Computed values

| Crystal | Space group | System | Functional | Result |
|---|---|---|---|---|
| AgCu$_{2}$TiSe$_{4}$ | I$\bar{4}$2m | on the lattice of AgCu2SnSe4 | PBEsol+DMFT | largest lasting moment of a d shell in the paramagnet 0.074 μB; largest instantaneous moment of a d shell 1.508 μB; mass enhancement of the quasiparticles 1.011 |
| Co$_{3}$Ni | R$\bar{3}$m | -3% biaxial strain in the (0001) plane | PBEsol+DMFT | largest lasting moment of a d shell in the paramagnet 0.636 μB; largest instantaneous moment of a d shell 1.572 μB; mass enhancement of the quasiparticles 1.931 |
| HfTiSe$_{2}$Te$_{2}$ | P3m1 | - | PBEsol+DMFT | largest lasting moment of a d shell in the paramagnet 0.094 μB; largest instantaneous moment of a d shell 1.494 μB; mass enhancement of the quasiparticles 1.114 |
| RuCo$_{3}$(11$\bar{2}$0) surface | P$\bar{6}$m2 | 7.7 Å film | PBEsol+DMFT | largest lasting moment of a d shell in the paramagnet 1.440 μB; largest instantaneous moment of a d shell 1.818 μB; mass enhancement of the quasiparticles 2.764 |
| ScRh2PtB | P4/mmm | - | PBEsol+DMFT | largest lasting moment of a d shell in the paramagnet 0.034 μB; largest instantaneous moment of a d shell 1.186 μB |
| MnNi$_{3}$Co | I4mm | - | PBEsol+DMFT | largest lasting moment of a d shell in the paramagnet 3.429 μB; largest instantaneous moment of a d shell 3.610 μB |
| FeCoNi$_{2}$ | Imm2 | - | PBEsol+DMFT | largest lasting moment of a d shell in the paramagnet 2.059 μB; largest instantaneous moment of a d shell 2.490 μB |
| PdCuTe$_{2}$Se$_{2}$ | P2/m | 1 + 1 superlattice | PBEsol+DMFT | largest lasting moment of a d shell in the paramagnet 0.032 μB; largest instantaneous moment of a d shell 0.877 μB; mass enhancement of the quasiparticles 1.013 |
| Mn$_{5}$FeCo$_{4}$ | P4/mmm | - | PBEsol+DMFT | largest lasting moment of a d shell in the paramagnet 3.250 μB; largest instantaneous moment of a d shell 3.478 μB |
| Ti$_{2}$BiSb$_{3}$ | Fmm2 | - | PBEsol+DMFT | largest lasting moment of a d shell in the paramagnet 0.105 μB; largest instantaneous moment of a d shell 1.653 μB; mass enhancement of the quasiparticles 1.148 |
| CaCoNiGe$_{2}$(100) surface | I$\bar{4}$m2 | 5.9 Å film | PBEsol+DMFT | largest lasting moment of a d shell in the paramagnet 0.541 μB; largest instantaneous moment of a d shell 1.431 μB; mass enhancement of the quasiparticles 1.548 |
| PtPdHgIn | Pmmm | - | PBEsol+DMFT | largest lasting moment of a d shell in the paramagnet 0.021 μB; largest instantaneous moment of a d shell 0.620 μB; mass enhancement of the quasiparticles 1.007 |
| Mn$_{2}$HgGa | P4/mmm | - | PBEsol+DMFT | largest lasting moment of a d shell in the paramagnet 3.162 μB; largest instantaneous moment of a d shell 3.385 μB |
| Cr$_{5}$Co | Cmmm | on the lattice of V5Co | PBEsol+DMFT | largest lasting moment of a d shell in the paramagnet 0.989 μB; largest instantaneous moment of a d shell 2.215 μB; mass enhancement of the quasiparticles 2.198 |
| nickel monoxide | R$\bar{3}$m | -3% uniaxial strain along [1-100], other dimensions held | PBEsol+DMFT | largest lasting moment of a d shell in the paramagnet 1.871 μB; largest instantaneous moment of a d shell 1.903 μB |
| WFe3Si2 | P4/mmm | - | PBEsol+DMFT | largest lasting moment of a d shell in the paramagnet 0.159 μB; largest instantaneous moment of a d shell 1.647 μB; mass enhancement of the quasiparticles 1.258 |
| V$_{2}$BC | Amm2 | - | PBEsol+DMFT | largest lasting moment of a d shell in the paramagnet 0.108 μB; largest instantaneous moment of a d shell 1.767 μB; mass enhancement of the quasiparticles 1.189 |
| WVO$_{4}$ | I4$_{1}$md | -1.5% uniaxial strain along [100] | PBEsol+DMFT | largest lasting moment of a d shell in the paramagnet 0.557 μB; largest instantaneous moment of a d shell 1.660 μB; mass enhancement of the quasiparticles 1.430 |
| Mn$_{2}$GeS$_{4}$ | I$\bar{4}$2m | on the lattice of Mn2GeSe4 | PBEsol+DMFT | largest lasting moment of a d shell in the paramagnet 4.736 μB; largest instantaneous moment of a d shell 4.764 μB |
| Ti2Ir2Zn | P4/mbm | - | PBEsol+DMFT | largest lasting moment of a d shell in the paramagnet 0.116 μB; largest instantaneous moment of a d shell 1.580 μB; mass enhancement of the quasiparticles 1.105 |
| Mn$_{4}$PAs$_{3}$ | Pm | +3.6% uniaxial strain along [001] | PBEsol+DMFT | largest lasting moment of a d shell in the paramagnet 1.477 μB; largest instantaneous moment of a d shell 2.354 μB; mass enhancement of the quasiparticles 2.981 |
| Pd$_{4}$Ag$_{3}$ | I4/mmm | - | PBEsol+DMFT | largest lasting moment of a d shell in the paramagnet 0.054 μB; largest instantaneous moment of a d shell 0.637 μB; mass enhancement of the quasiparticles 1.099 |
| CaCoGe | P4/nmm | at 6 GPa | PBEsol+DMFT | largest lasting moment of a d shell in the paramagnet 0.184 μB; largest instantaneous moment of a d shell 1.387 μB; mass enhancement of the quasiparticles 1.240 |
| Mo$_{3}$PtGeSi$_{3}$ | P4mm | - | PBEsol+DMFT | largest lasting moment of a d shell in the paramagnet 0.193 μB; largest instantaneous moment of a d shell 1.764 μB; mass enhancement of the quasiparticles 1.107 |
| HfTiV$_{4}$Mo$_{2}$N$_{4}$ | Pmm2 | 1 + 1 superlattice | PBEsol+DMFT | largest lasting moment of a d shell in the paramagnet 0.325 μB; largest instantaneous moment of a d shell 1.855 μB; mass enhancement of the quasiparticles 1.306 |